formula, symmetry, system, measured, functional, remark, result
orthorhombic LaY4S5, Immm, -, -, r²SCAN, -, daylight through a 10 nm film 76 %; width of hyperbolic range 0.00 eV; mean interband ε2 from 800 to 2500 nm 3.5
tetragonal LaLu2Zn, P4mm, -, -, AM05, -, density of states within about 0.2 eV of the Fermi level 1.078 states/eV per atom; mean Fermi velocity 2.850 10⁵ m/s
orthorhombic InGaAlP3, C2221, -, -, evGW0@r²SCAN, -, calculated smallest direct gap 2.185 eV
orthorhombic Zr2AuZn, Cmmm, -, -, PET-OMat-S (machine-learned potential), -, volume 19.3 Å³ per atom
tetragonal TaGaAs, I4/mmm, -, -, r²SCAN, -, bulk modulus 153 GPa
Sr3HfFe2O9, P-3m1, -, -, r²SCAN, -, lattice constant a 5.545 Å; lattice constant c 6.808 Å; density 6.385 g/cm³; mean distance to the nearest neighbour 2.087 Å; mean distance from Fe to its 6 nearest neighbours 1.926 Å
orthorhombic PbB2S4, Cccm, -, -, HSE06, -, calculated least direct gap 2.94 eV; calculated band gap with spin-orbit coupling 2.37 eV; calculated least direct gap with spin-orbit coupling 2.52 eV
Sr(111) on Ti2N(110) (anti-rutile structure), -, -, -, r²SCAN+rVV10, -, work of separation 1.62 J/m²; work of adhesion (at most twice the metal's surface energy) 0.859 J/m²; contact angle 0 degrees; spacing 2.29 Å
hexagonal Hf2Mn2Al3, P6/mmm, -, -, PBEsol+DMFT, not the ground state, largest lasting moment of a d shell in the paramagnet 3.054 μB; largest instantaneous moment of a d shell 3.361 μB
TiNiRhSn, I-4m2, -, -, r²SCAN, -, net moment 0.26 μB per atom
rhombohedral Sc2SiTe, R-3m, -, -, r²SCAN, -, phonon energy below which half of the resistivity at 77 K lies 15 meV
skutterudite Sn3Ir2Te3, -, -, -, r²SCAN+rVV10, -, mean Bader charge (Sn) 0.75 e; mean Bader charge (Ir) -0.81 e; mean Bader charge (Te) -0.21 e
tetragonal NaZrIr5Si2, P4/mmm, -, -, r²SCAN, -, energy of formation -0.64 eV per atom
Cd5PbSSe5, R3, -, -, PET-MAD-S 1.6 (machine-learned potential), -, lowest optical phonon at the zone centre (negative if imaginary) 28.49 cm⁻¹
monoclinic Ni3AgSn2Sb, Cm, "(100) biaxial strain, ε = +3%", -, HSE06, -, calculated band gap 0.00 eV
Heusler Ru2TiSn, Fm-3m, at 300 K, -, r²SCAN, -, median free path (heat carriers) 32 nm; median speed (heat carriers) 2.6 km/s; median lifetime (heat carriers) 13 ps
monoclinic PtPdV6Si4, Pm, "[010] axis strained by -3%, remaining dimensions unchanged", -, HSE12s, -, calculated band gap 0.00 eV
rhombohedral Ti3Te2Se, R32, at the lattice parameters of Zr3Te2Se, -, HISS, without LO-TO splitting, top optical phonon 222 cm⁻¹
211 MAX phase Ta2AlC, -, -, density 11.82 g/cm³ (theoretical density from lattice parameters), r²SCAN, -, density 11.66 g/cm³; energy above competing phases 4 meV/atom; states at Fermi level 0.31 per eV per atom
ScMgZn4, P6/mmm, -, -, r²SCAN, -, states at the Fermi level 0.47 per eV per atom
monoclinic RhAsS4, C2/m, -, -, r²SCAN+rVV10, -, elastic constant (C44) 82.0 GPa; elastic constant (C55) 19.2 GPa; elastic constant (C66) 12.1 GPa; elastic constant (C15) -1.1 GPa; elastic constant (C25) -4.1 GPa; elastic constant (C35) -34.7 GPa
tetragonal MgRuIr6, P4/mmm, -, -, r²SCAN, -, states at Fermi level with spin-orbit coupling 0.69 per eV per atom; cohesive energy with spin-orbit coupling 5.91 eV/atom
trigonal SrMgZnF6, P-31c, conduction electrons, -, HSE06 with spin–orbit coupling, -, Seebeck coefficient at 300 K (doping 1e+18 per cm³) -412 μV/K; Seebeck coefficient at 300 K (doping 1e+19 per cm³) -220 μV/K; Seebeck coefficient at 300 K (doping 1e+20 per cm³) -72 μV/K
rhombohedral La2Pd15Ag2, R-3m, -, -, r²SCAN, -, states at the Fermi level 0.99 per eV per atom
In4PAs2Sb, R3m, -, -, GGA-PBEsol, -, shear modulus (Hill average) 24.12 GPa; Young's modulus (Hill average) 62.90 GPa; elastic constant C11 89.31 GPa; elastic constant C12 38.70 GPa; elastic constant C13 31.39 GPa; elastic constant C33 99.45 GPa
monoclinic CuMgInTe3, Cm, -, -, r²SCAN with spin–orbit coupling, "The undoped crystal's own electrons and holes change the coefficient by 10 μV/K or more up to 10¹⁸ per cm³ at 900 K, and the second set's often at heavier doping and lower temperature too. Those values hang on the gap, and on giving electrons and holes the same relaxation time. r2SCAN usually makes a gap too narrow. HSE06 gives these bands a gap of 1.24 eV", undoped conductivity over relaxation time (600 K) 0.0019 ×10¹⁸ per Ω m s; undoped conductivity over relaxation time (900 K) 0.048 ×10¹⁸ per Ω m s
tetragonal Eu2AgTe4, P-4m2, -, -, r²SCAN+rVV10, -, site moments (Eu) 6.79 μB
monoclinic AgC12N2H8Cl, C2, -, -, r²SCAN+rVV10 shifted to the HSE06 gap, -, calculated onset above band gap 0.11 eV; onset of direct absorption at 10 per μm 4.17 eV; direct absorption at 589 nm 0.00 per μm; efficiency of an ideal solar cell 0.5 μm thick by direct absorption 7.5 %
triclinic BaCuCr2O8, P-1, -, -, r²SCAN, -, elastic constant (C45) 2.2 GPa; elastic constant (C46) -0.7 GPa; elastic constant (C56) -15.6 GPa
monoclinic RbPb2P5O15, Pc, -, -, r²SCAN shifted to the HSE06 gap with spin–orbit coupling, -, refractive index at long wavelengths 1.72; electronic permittivity 2.95; refractive index at 589 nm 1.74; birefringence at long wavelengths 0.012; birefringence at 589 nm 0.013; Abbe number 44
α-BaHf(PO4)2, -, K_Ba, -, r²SCAN with HSE06 band edges, further charges may be stable, transition level above valence band (0/-1) 1.67 eV; transition level below conduction band (0/-1) 5.15 eV
hexagonal NdNi2Al3, P6/mmm, -, -, r²SCAN, -, interband ε2 (3 eV) 13; interband ε2 (5 eV) 10